Sc3GeSe2 (space group Immm)
functional: r2SCAN
interband ε2 (3 eV): 9.8
interband ε2 (5 eV): 6.3